orthorhombic AlIn2Ir2NiZr3 [Amm2, No. 38]
functional: r2SCAN meta-GGA
plasma frequency: 2.64 eV
rms Fermi velocity: 3.46 ×10⁵ m/s
resistivity times mean free path: 29.4 ×10⁻¹⁶ Ω m²
lowest plasma frequency: 1.25 eV
highest plasma frequency: 4.18 eV
resistivity times mean free path along best axis: 13.3 ×10⁻¹⁶ Ω m²

CrRh2Pt [I-4m2]
functional: r2SCAN meta-GGA
plasma frequency: 4.58 eV
rms Fermi velocity: 2.97 ×10⁵ m/s
resistivity times mean free path: 7.82 ×10⁻¹⁶ Ω m²
lowest plasma frequency: 3.79 eV
highest plasma frequency: 4.93 eV
resistivity times mean free path along best axis: 7.17 ×10⁻¹⁶ Ω m²

Ti2FeNi [P4/mmm]
functional: r2SCAN meta-GGA
plasma frequency: 5.20 eV
rms Fermi velocity: 4.02 ×10⁵ m/s
resistivity times mean free path: 7.84 ×10⁻¹⁶ Ω m²
lowest plasma frequency: 5.13 eV
highest plasma frequency: 5.23 eV
resistivity times mean free path along best axis: 7.60 ×10⁻¹⁶ Ω m²

tetragonal Ga2Zn [I4/mmm, No. 139]
functional: r2SCAN meta-GGA
plasma frequency: 11.89 eV
rms Fermi velocity: 16.1 ×10⁵ m/s
resistivity times mean free path: 5.82 ×10⁻¹⁶ Ω m²
lowest plasma frequency: 11.61 eV
highest plasma frequency: 12.03 eV
resistivity times mean free path along best axis: 5.81 ×10⁻¹⁶ Ω m²

monoclinic AuPd6Sn2 [C2/m, No. 12]
functional: r2SCAN meta-GGA
plasma frequency: 5.93 eV
rms Fermi velocity: 8.07 ×10⁵ m/s
resistivity times mean free path: 11.6 ×10⁻¹⁶ Ω m²
lowest plasma frequency: 4.57 eV
highest plasma frequency: 6.75 eV
resistivity times mean free path along best axis: 9.17 ×10⁻¹⁶ Ω m²

CrRu2 [C2/m]
functional: r2SCAN meta-GGA
plasma frequency: 3.62 eV
rms Fermi velocity: 2.95 ×10⁵ m/s
resistivity times mean free path: 12.0 ×10⁻¹⁶ Ω m²
lowest plasma frequency: 2.94 eV
highest plasma frequency: 4.44 eV
resistivity times mean free path along best axis: 8.59 ×10⁻¹⁶ Ω m²

orthorhombic Ga2GeRh5 [Pbam, No. 55]
functional: r2SCAN meta-GGA
plasma frequency: 2.53 eV
rms Fermi velocity: 2.81 ×10⁵ m/s
resistivity times mean free path: 23.1 ×10⁻¹⁶ Ω m²
lowest plasma frequency: 2.09 eV
highest plasma frequency: 3.11 eV
resistivity times mean free path along best axis: 16.4 ×10⁻¹⁶ Ω m²

ScHfNiSi2 [C2/m]
functional: r2SCAN meta-GGA
plasma frequency: 3.12 eV
rms Fermi velocity: 3.82 ×10⁵ m/s
resistivity times mean free path: 20.5 ×10⁻¹⁶ Ω m²
lowest plasma frequency: 2.90 eV
highest plasma frequency: 3.46 eV
resistivity times mean free path along best axis: 16.4 ×10⁻¹⁶ Ω m²

orthorhombic Al3Cu [Pnma, No. 62]
functional: r2SCAN meta-GGA
plasma frequency: 6.01 eV
rms Fermi velocity: 8.61 ×10⁵ m/s
resistivity times mean free path: 12.6 ×10⁻¹⁶ Ω m²
lowest plasma frequency: 5.03 eV
highest plasma frequency: 6.54 eV
resistivity times mean free path along best axis: 11.1 ×10⁻¹⁶ Ω m²

tetragonal CaIrLaSr2 [P4/mmm, No. 123]
functional: r2SCAN meta-GGA
plasma frequency: 2.79 eV
rms Fermi velocity: 4.17 ×10⁵ m/s
resistivity times mean free path: 28.4 ×10⁻¹⁶ Ω m²
lowest plasma frequency: 2.75 eV
highest plasma frequency: 2.81 eV
resistivity times mean free path along best axis: 27.3 ×10⁻¹⁶ Ω m²

hexagonal NiPRh [P-62m, No. 189]
functional: r2SCAN meta-GGA
plasma frequency: 3.03 eV
rms Fermi velocity: 3.11 ×10⁵ m/s
resistivity times mean free path: 18.2 ×10⁻¹⁶ Ω m²
lowest plasma frequency: 2.90 eV
highest plasma frequency: 3.10 eV
resistivity times mean free path along best axis: 18.0 ×10⁻¹⁶ Ω m²

monoclinic Ag5Al4Ga2 [C2/m, No. 12]
functional: r2SCAN meta-GGA
plasma frequency: 5.05 eV
rms Fermi velocity: 7.75 ×10⁵ m/s
resistivity times mean free path: 16.2 ×10⁻¹⁶ Ω m²
lowest plasma frequency: 4.52 eV
highest plasma frequency: 5.31 eV
resistivity times mean free path along best axis: 14.4 ×10⁻¹⁶ Ω m²

Sc4GaPSe2 [P2/m]
functional: r2SCAN meta-GGA
plasma frequency: 2.58 eV
rms Fermi velocity: 4.69 ×10⁵ m/s
resistivity times mean free path: 36.1 ×10⁻¹⁶ Ω m²
lowest plasma frequency: 2.41 eV
highest plasma frequency: 2.81 eV
resistivity times mean free path along best axis: 33.5 ×10⁻¹⁶ Ω m²

monoclinic Al4La5 [C2/m, No. 12]
functional: r2SCAN meta-GGA
plasma frequency: 2.59 eV
rms Fermi velocity: 3.35 ×10⁵ m/s
resistivity times mean free path: 26.5 ×10⁻¹⁶ Ω m²
lowest plasma frequency: 2.25 eV
highest plasma frequency: 2.77 eV
resistivity times mean free path along best axis: 21.9 ×10⁻¹⁶ Ω m²

YPdAl [Pbcm]
functional: r2SCAN meta-GGA
plasma frequency: 3.26 eV
rms Fermi velocity: 3.42 ×10⁵ m/s
resistivity times mean free path: 17.7 ×10⁻¹⁶ Ω m²
lowest plasma frequency: 2.95 eV
highest plasma frequency: 3.75 eV
resistivity times mean free path along best axis: 13.8 ×10⁻¹⁶ Ω m²

orthorhombic Ca3GePd3 [Cmcm, No. 63]
functional: r2SCAN meta-GGA
plasma frequency: 3.21 eV
rms Fermi velocity: 3.96 ×10⁵ m/s
resistivity times mean free path: 20.4 ×10⁻¹⁶ Ω m²
lowest plasma frequency: 2.19 eV
highest plasma frequency: 3.81 eV
resistivity times mean free path along best axis: 16.2 ×10⁻¹⁶ Ω m²

trigonal CuNi3Si2Sr2 [P3m1, No. 156]
functional: r2SCAN meta-GGA
plasma frequency: 5.20 eV
rms Fermi velocity: 6.60 ×10⁵ m/s
resistivity times mean free path: 12.6 ×10⁻¹⁶ Ω m²
lowest plasma frequency: 0.78 eV
highest plasma frequency: 6.34 eV
resistivity times mean free path along best axis: 8.49 ×10⁻¹⁶ Ω m²

monoclinic Ga4Mg3Pd2 [C2/m, No. 12]
functional: r2SCAN meta-GGA
plasma frequency: 6.05 eV
rms Fermi velocity: 9.91 ×10⁵ m/s
resistivity times mean free path: 14.0 ×10⁻¹⁶ Ω m²
lowest plasma frequency: 5.34 eV
highest plasma frequency: 6.47 eV
resistivity times mean free path along best axis: 12.2 ×10⁻¹⁶ Ω m²

cubic B3Co10Mn [Fm-3m, No. 225]
functional: r2SCAN meta-GGA
plasma frequency: 2.22 eV
rms Fermi velocity: 1.47 ×10⁵ m/s
resistivity times mean free path: 19.5 ×10⁻¹⁶ Ω m²
spin polarisation of current: 62 %

HfTiAu4 [P4/mmm]
functional: r2SCAN meta-GGA
plasma frequency: 2.76 eV
rms Fermi velocity: 3.52 ×10⁵ m/s
resistivity times mean free path: 25.6 ×10⁻¹⁶ Ω m²
lowest plasma frequency: 1.34 eV
highest plasma frequency: 3.25 eV
resistivity times mean free path along best axis: 18.8 ×10⁻¹⁶ Ω m²

Ti5P3 [P63/mcm]
functional: r2SCAN meta-GGA
plasma frequency: 2.50 eV
rms Fermi velocity: 1.98 ×10⁵ m/s
resistivity times mean free path: 17.9 ×10⁻¹⁶ Ω m²
lowest plasma frequency: 2.05 eV
highest plasma frequency: 3.21 eV
resistivity times mean free path along best axis: 11.9 ×10⁻¹⁶ Ω m²

Np2Rh3Pt3 [Pmmm]
functional: r2SCAN meta-GGA
plasma frequency: 3.95 eV
rms Fermi velocity: 3.15 ×10⁵ m/s
lowest plasma frequency: 3.57 eV
highest plasma frequency: 4.15 eV

trigonal V2W [P-3m1, No. 164]
functional: r2SCAN meta-GGA
plasma frequency: 6.08 eV
rms Fermi velocity: 4.23 ×10⁵ m/s
resistivity times mean free path: 6.28 ×10⁻¹⁶ Ω m²
lowest plasma frequency: 6.03 eV
highest plasma frequency: 6.10 eV
resistivity times mean free path along best axis: 6.19 ×10⁻¹⁶ Ω m²

tetragonal AlPt5Ti [P4/mmm, No. 123]
functional: r2SCAN meta-GGA
plasma frequency: 4.02 eV
rms Fermi velocity: 5.31 ×10⁵ m/s
resistivity times mean free path: 18.6 ×10⁻¹⁶ Ω m²
lowest plasma frequency: 2.65 eV
highest plasma frequency: 4.56 eV
resistivity times mean free path along best axis: 14.9 ×10⁻¹⁶ Ω m²